Simulation summary

## Ag2CdSnS4 (No. 121), Cd-site Li
r²SCAN+rVV10 with HSE06 band edges results
transition level ε(0/−1) measured from the VBM: 0.09 eV
transition level ε(0/−1) measured down from the CBM: 1.22 eV

## Cu2HgSiSe2S2 (Fmm2), Se vacancy
HSE06 hybrid DFT results
transition level ε(+2/0) measured from the VBM: 0.20 eV
transition level ε(+2/0) measured down from the CBM: 1.12 eV
transition level ε(0/−1) measured from the VBM: 1.25 eV
transition level ε(0/−1) measured down from the CBM: 0.06 eV

## ZnInAsTe (No. 160), In-site Sn
r²SCAN+rVV10 with HSE06 band edges results
transition level ε(+1/0) measured from the VBM: 1.01 eV
transition level ε(+1/0) measured down from the CBM: 0.01 eV

## Hf3ZrS8 (R-3m), interstitial H
DD-RSH-CAM results
remark: further charges may be stable
transition level ε(+1/−1) measured from the VBM: 1.91 eV
transition level ε(+1/−1) measured down from the CBM: 0.03 eV

## wurtzite gallium(III) arsenide (No. 186), Ga-site Zn
r²SCAN with HSE06 band edges results
transition level ε(0/−1) measured from the VBM: 0.04 eV
transition level ε(0/−1) measured down from the CBM: 1.31 eV
measured: GaAs (F-43m): defect level above the valence band 0.031 eV (for Zn, shallow acceptor), defect level above the valence band 31.4 meV, or 0.0314 eV (for Zn, acceptor)

## NaBa3TaO6 (No. 167), Na on the Ba site
HSE06 hybrid DFT results
remark: further charges may be stable
transition level ε(+1/−1) measured from the VBM: 0.82 eV
transition level ε(+1/−1) measured down from the CBM: 4.10 eV

## cubic boron nitride, complex formed by a N vacancy and B-site Be
HSE06 hybrid DFT results
remark: Be_B–v_N(-2) has rearranged away from the named sites
transition level ε(−1/−2) measured from the VBM: 5.47 eV
transition level ε(−1/−2) measured down from the CBM: 0.33 eV

## Ca2VO4Cl (No. 57), vanadium-site Mo
HSE06 hybrid DFT results
transition level ε(+1/0) measured from the VBM: 3.56 eV
transition level ε(+1/0) measured down from the CBM: 1.37 eV

## kesterite AgCuZnSnSe4, Sn-site Ni
r²SCAN+rVV10 with HSE06 band edges results
remark: further charges may be stable
transition level ε(0/−1) measured from the VBM: 0.31 eV
transition level ε(0/−1) measured down from the CBM: 0.48 eV

## beta-C2S, native O interstitial
r²SCAN with HSE06 band edges results
remark: further charges may be stable
transition level ε(0/−1) measured from the VBM: 2.85 eV
transition level ε(0/−1) measured down from the CBM: 3.79 eV
transition level ε(−1/−2) measured from the VBM: 3.06 eV
transition level ε(−1/−2) measured down from the CBM: 3.58 eV

## Mg4ZrN4 (No. 2), Zr vacancy
HSE06 hybrid DFT results
remark: further charges may be stable
transition level ε(+4/+2) measured from the VBM: 0.74 eV
transition level ε(+4/+2) measured down from the CBM: 1.66 eV
transition level ε(+2/+1) measured from the VBM: 1.39 eV
transition level ε(+2/+1) measured down from the CBM: 1.02 eV
transition level ε(+1/0) measured from the VBM: 1.98 eV
transition level ε(+1/0) measured down from the CBM: 0.43 eV

## CdAlSbS (No. 160), Cd vacancy
r²SCAN+rVV10 with HSE06 band edges results
remark: further charges may be stable
transition level ε(−1/−2) measured from the VBM: 0.62 eV
transition level ε(−1/−2) measured down from the CBM: 0.43 eV

## CdZnSe2 (No. 156), Cd-site In
r²SCAN+rVV10 with HSE06 band edges results
transition level ε(+1/0) measured from the VBM: 1.74 eV
transition level ε(+1/0) measured down from the CBM: 0.02 eV

## Zn4B6O13 (No. 217), Zn-site Li
DD-RSH-CAM results
remark: further charges may be stable
transition level ε(0/−1) measured from the VBM: 2.40 eV
transition level ε(0/−1) measured down from the CBM: 5.18 eV

## α-titanium nitride iodide, N-site S
r²SCAN+rVV10 with HSE06 band edges results
remark: further charges may be stable
transition level ε(+1/0) measured from the VBM: 0.54 eV
transition level ε(+1/0) measured down from the CBM: 0.01 eV

## o-zirconium(IV) nitride, Zr-site Sc, crystallographic site 4c, frac. coords. [0.23, 0.25, 0.85]
HSE06 hybrid DFT results
transition level ε(0/−1) measured from the VBM: 0.00 eV
transition level ε(0/−1) measured down from the CBM: 1.98 eV